DFT results

r²SCAN+rVV10 gives K2PtAs2 in Cmcm a hull distance of 8 meV per atom, an energy of cohesion of 3.41 eV atom⁻¹, a ρ_calc of 5.15 g cm⁻³ and a heat of formation with spin-orbit effects included of -0.581 eV atom⁻¹.
r²SCAN+rVV10 gives MnTi2Te6 in P-3m1 a partial DOS of Mn 3d states at E_F per eV and Mn atom of 0.33, a partial DOS of Ti 3d states at E_F per eV and Ti atom of 1.03, a partial DOS of Te 5s states at E_F per eV and Te atom of 0.010 and a partial DOS of Te 5p states at E_F per eV and Te atom of 0.31.
DFT-r2SCAN gives the (111) surface of UGe3 in Pm-3m (9.6 Å film) a workfunction of 4.08 eV.
DFT-r2SCAN gives β-SrSi2 in I4_1/amd (spin-orbit: if heavy) a logarithmic average phonon frequency ω_log in r2SCAN, including any spin-orbit correction of 21.0 meV, a clean-limit London penetration depth (r2SCAN, with any spin-orbit correction) of 64 nm, a ξ_clean (r²SCAN, incl. spin-orbit coupling correction, if any) of 1917 nm and a r2SCAN λ⟨ω²⟩ with spin-orbit correction where applied of 265 meV².
DFT-r2SCAN gives Ca2Sn in Pnma (at 300 K) a κ_L along a in a single 100 nm grain of 1.1 W/m·K, a lattice thermal conductivity κ_L of an individual 100 nm crystallite along the b axis of 1.3 W/m·K and a lattice thermal conductivity along the c axis within a single 100 nm grain of 1.1 W/m·K.
TASK predicts that Zn8SeTe7 in P3m1 has an electron effective mass of 0.23 m_e.
DFT-HSE06 predicts that Ni on Zn's site in ZnAlON in Pmc21 has a (0/+) CTL above the VBM of 0.45 eV, a (0/+) CTL below the CBM of 2.99 eV, a (-/0) CTL above the VBM of 3.09 eV and a (-/0) CTL below the CBM of 0.35 eV.
DFT-r2SCAN predicts that WIr2 in Pnma has a ρ × λ (worst axis) of 37.4 ×10⁻¹⁶ Ω m².
r²SCAN+U predicts that Na3NiOs2O9 in P-3m1 has a ρ × λ (worst axis) of 329 ×10⁻¹⁶ Ω m².
r²SCAN + spin-orbit coupling gives PdS2O7 in P21/c a hole-band spin splitting of 0.00 meV, a coefficient α of the SOC-induced valence-band spin splitting of 0.00 eV Å, a spin splitting of the conduction band of 0.00 meV and a CB spin-splitting coefficient α of 0.00 eV Å.
r²SCAN+rVV10 gives In4Se3S in Pmn2_1 a calculated smallest direct gap of 1.28 eV.
DFT-r2SCAN gives the (001) surface plane of Zr5MnZn4 in P4/mmm (outermost layer Zn, subsurface Zr, Zn, Zr, Zn, Zr and Zn) a workfunction of 4.21 eV.
DFT-r2SCAN gives Ta4W3 in Cm a R(450 nm) of 50 %, a R(550 nm) of 53 %, a R(633 nm) of 54 % and a R(650 nm) of 54 %.
r²SCAN+U+rVV10 shifted to the HSE06 gap predicts that MnHfCl6 in R-3 has a refractive index extrapolated to infinite wavelength of 1.94, a high-frequency dielectric constant of 3.78, a real refractive index (589 nm) of 2.00, a long-wavelength birefringence of 0.013, an optical anisotropy Δn (589 nm) of 0.017 and an Abbe value of 26.
DFT-HSE06 gives C2H6N2O in P2_12_12_1 a calculated electronic band gap of 6.63 eV.
DFT-r2SCAN gives NbPd4Zn5 in P4/mmm an Im ε_inter at ħω = 0.5 eV of 69, an Im ε_inter at ħω = 0.75 eV of 65, an Im ε_inter at ħω = 1 eV of 41, an Im ε_inter at ħω = 1.25 eV of 27, an Im ε_inter at ħω = 1.5 eV of 22 and an Im ε_inter at ħω = 2 eV of 15.
DFT-r2SCAN predicts that a GaN channel with an a-Mg0.6Ga0.4O1.2 dielectric (remark: a learned potential made the glass) has an insulator density of 3.887 g cm⁻³ and a gate dielectric optical permittivity ε_opt of 3.088.
r²SCAN+rVV10 gives the (10-14) surface plane of NaYbS2 in R-3m a workfunction of 5.20 eV.
DFT-r2SCAN gives NdRuGe in P4/nmm a R(450 nm) of 45 %, a R(550 nm) of 49 %, a R(633 nm) of 44 % and a R(650 nm) of 43 %.
DFT-r2SCAN gives Pt5Ge2 in C2/c a L* value of 80, an a* (CIELAB colour) of 0.00, a CIE 1976 b* coordinate of 5 and a C* (CIELAB color) of 5.
DFT-r2SCAN gives MgPt6Zn5 in Immm a ρ × λ (worst axis) of 14.5 ×10⁻¹⁶ Ω m².
DFT-r2SCAN gives TiTaFe2 in P4/mmm a ρ × λ (worst axis) of 10.3 ×10⁻¹⁶ Ω m² and a spin polarization P of the electric current of 57 %.
DFT-HSE06 predicts that the carbon-indium pair (C_As–In_Ga) in zinc-blende GaAs has a total spin moment for q = -1 of 0 μB.
DFT-r2SCAN gives Pd4AlGe in Pmc21 a plasma energy ħω_p of 3.58 eV, an rms Fermi velocity ⟨v_F²⟩^(1/2) of 5.71 ×10⁵ m/s, a bulk resistivity × electron mean free path of 23.6 ×10⁻¹⁶ Ω m², a minimum unscreened plasma frequency of 2.58 eV, a maximum Drude plasma frequency of 4.44 eV and a ρ × λ (best axis) of 16.9 ×10⁻¹⁶ Ω m².
DFT-r2SCAN gives Y5Ta2O12 in C2/m an elastic shear modulus of 73.7 GPa, a Young's modulus (Y) of 192 GPa, a ν of 0.31, a ρ_calc of 6.51 g cm⁻³, a bulk modulus under hydrostatic loading of 164 GPa and a universal anisotropy factor A_U of 0.23.
r²SCAN+rVV10 predicts that MgCdBr4 in C2/m has a hull distance of 7 meV per atom, an energy of cohesion of 2.88 eV atom⁻¹ and a ρ_calc of 4.56 g cm⁻³.
Experiment gives Ba5Nb4O15 (P-3m1) a band gap of 3.85 eV (layered perovskite). DFT-HSE06 gives hexagonal perovskite Ba5Nb4O15 a calculated electronic band gap of 4.25 eV.
HSE06 + spin-orbit coupling gives hole transport in HfTiS4 in C2/m a S (600 K, doping 1e+18 cm⁻³) of 652 μV/K, a S (600 K, doping 1e+19 cm⁻³) of 455 μV/K, a S (600 K, doping 1e+20 cm⁻³) of 261 μV/K and a S (600 K, doping 1e+21 cm⁻³) of 96 μV/K.
DFT-HSE06 gives MoMn2Al5 in I4/mmm (-4.5% [100] uniaxial strain) a DOS within ~0.2 eV of E_F of 0.283 states/eV per atom, a spin polarization near E_F of -27.94 %, a largest single-site spin moment (m_max) of 3.645 μB, an E(ε) − E(0) of 13.28 meV per atom and a uniaxial tensile stress (negative in compression) of -5.995 GPa.
DFT-r2SCAN predicts that HfZn3 in Fm-3m has a formation energy from the elements of -0.09 eV atom⁻¹.
r²SCAN + spin-orbit coupling gives Co2SeS in P2 a magnetocrystalline anisotropy coefficient of 1.51 MJ/m³ and a magneto-crystalline anisotropy energy E_MCA of 0.33 meV per magnetic atom.
r²SCAN + spin-orbit coupling predicts that LaYFe10 in Pmmm has a spin-only saturation magnetization μ₀M_s of 1.55 T.